Calculated properties

With DFT-PBE, we obtain for TiRu2Al (space group P4/mmm) a volume of 14.1 Å³/atom. With DFT-r2SCAN, we obtain for VBa3O5 (space group I4/mcm, No. 140) (remark: the magnetic order is undecided) a largest atomic moment of 0.70 μB, a magnetisation of 0.00 T and a lead of parallel spins over the best other order of 0.0 meV per magnetic atom. With DFT-PBE, we obtain for L12 Pt3Ag a density of states within about 0.2 eV of the Fermi level of 0.869 states/eV per atom and a mean Fermi velocity of 4.056 10⁵ m/s. With r2SCANh, we obtain for BeNa2SiO4 (space group I-4, No. 82) a calculated least direct gap of 6.78 eV and a density of 2.93 g/cm³.